DFT results

Ba2GdRuO6 [Fm-3m] | r2SCAN meta-GGA | number of 5p electrons per barium atom in filled states 5.9 | VBM-referenced center of mass of the occupied Ba 5p partial DOS -11.51 eV | number of 5d electrons per gadolinium atom in filled states 1.4 | VBM-referenced center of mass of the occupied Gd 5d partial DOS -3.23 eV | number of 4f electrons per gadolinium atom in filled states 7.1 | VBM-referenced center of mass of the occupied Gd 4f partial DOS -2.53 eV
FeIrGa [P-62m] | r2SCAN meta-GGA | number of 4p electrons per gallium atom in filled states 2.5 | band center ε_4p − E_F of occupied Ga states -4.35 eV